{"formula": "ordered IrGa0.75Al0.25", "sg": "Im-3m, no. 229", "case": "(211)-oriented surface", "xc": "r2SCAN", "surface energy [J m-2]": 1.61}